Task: estimate the r2SCAN meta-GGA result for orthorhombic FeNiP2V2 in Pmc21, no. 26.
Answer: unit cell volume (Z = 2) 137.8 Å³

Task: estimate the r2SCAN meta-GGA result for monoclinic CSn7 in Pm, no. 6.
Answer: unit cell volume 237.2 Å³ and number of formula units Z 1

Q: What does r2SCAN meta-GGA give for monoclinic Cu4STe3Ti in Cm, no. 8?
A: The unit cell volume is 395.9 Å³, the number of atoms in the cell is 18 and the volume per atom is 21.99 Å³.

Q: What does SevenNet-0 (machine-learned potential) give for δ′-dititanium nitride in I41/amd, no. 141?
A: The unit cell volume (12 atoms) is 152.6 Å³.